First-principles data

monoclinic C7H12Cl6N6O6 [C2, no. 5] was studied in rVV10, where its unit-cell volume equals 868.5 Å³ and its number of formula units Z equals 2. tetragonal Fe2CsP2 [I4/mmm, no. 139] was studied in r2SCAN+rVV10, where its unit-cell volume equals 215.2 Å³, its number of formula units Z equals 2 and its volume per atom equals 21.52 Å³. monoclinic NaRbI2O6 [Pm, no. 6] was studied in HSE12s, where its unit cell volume equals 186.9 Å³, its number of formula units Z equals 1 and its volume per atom equals 18.69 Å³. trigonal NaB3As [P-3m1, no. 164] was studied in r2SCAN+rVV10, where its volume of the unit cell (10 atoms) equals 138.2 Å³ and its volume per atom equals 13.82 Å³. tetragonal AlAuTa [P4/nmm, no. 129] was studied in r2SCAN, where its volume of the unit cell (Z = 2) equals 102.4 Å³. orthorhombic SnTi3 [Cmcm, no. 63] was studied in r2SCAN, where its conventional cell volume (16 atoms) equals 288.6 Å³. trigonal Sn6Au3Ni2Pd [P-3m1, no. 164] was studied in PET-OMat-S (machine-learned potential), where its cell volume V equals 249.5 Å³ and its number of atoms in the cell equals 12. triclinic Sr2P2PoS5 [P-1, no. 2] was studied in r2SCAN, where its unit cell volume (20 atoms) equals 521.8 Å³. Within r2SCAN, Ag5Au3Sn [Imm2] is found to have a cell volume of 324.0 Å³ and a number of atoms in the cell of 18. Within vdW-DF3-opt1, trigonal Hg3Cd3S2Se4 [P3m1, no. 156] is found to have a conventional cell volume (12 atoms) of 329.1 Å³. Within PBEsol, Mg5SSe4 [Immm] is found to have a cell volume V of 393.1 Å³ and a number of atoms in the cell of 20. tetragonal Ti8SrBa7O24 [I4mm, no. 107] was studied in r2SCAN, where its unit cell volume (80 atoms) equals 1028 Å³. trigonal cadmium silicon phosphide (CdSiP2) [P3m1, no. 156] was studied in r2SCAN+rVV10, where its unit cell volume (Z = 1) equals 85.93 Å³ and its volume per atom equals 21.48 Å³. PtCoO2 [R-3m] was studied in LDA, where its unit cell volume (hexagonal axes, Z = 3) equals 117.8 Å³. Within r2SCAN+rVV10, hexagonal AlGaGeSiAs2 [P63mc, no. 186] is found to have a cell volume of 265.7 Å³ and a number of formula units Z of 2. tetragonal SnHg2SiAs4 [I-4, no. 82] was studied in r2SCAN+rVV10, where its conventional cell volume equals 414.1 Å³ and its number of atoms in the cell equals 16. rock-salt ScS [Fm-3m] was studied in PBE, where its unit cell volume equals 142.4 Å³ and its number of formula units Z equals 4. Within PET-OMat-S (machine-learned potential), Ag7In3 [C2/m] is found to have a cell volume of 387.6 Å³ and a number of formula units Z of 2. trigonal Pt2SnS4Se2 [P3m1, no. 156] was studied in PET-MAD-S 1.6+D3(BJ) (machine-learned potential), where its cell volume V (9 atoms) equals 186.3 Å³. Ba3SrNi2 [C2/m] was studied in r2SCAN+rVV10, where its cell volume equals 999.1 Å³, its number of formula units Z equals 4 and its volume per atom equals 41.63 Å³. orthorhombic Pt13Fe3 [Amm2, no. 38] was studied in r2SCAN, where its unit cell volume equals 477.4 Å³ and its number of formula units Z equals 2. Within r2SCAN, trigonal Nb4Ti2O2N5 [P-3m1, no. 164] is found to have a unit cell volume (Z = 1) of 139.4 Å³. monoclinic PbMgS2 [C2/m, no. 12] was studied in PET-OMat-S (machine-learned potential), where its volume of the conventional unit cell (Z = 6) equals 538.8 Å³ and its volume per atom equals 22.45 Å³. Within HSE06, orthorhombic InNaRb2O3 [Cmme, no. 67] is found to have a unit-cell volume (Z = 4) of 546.8 Å³.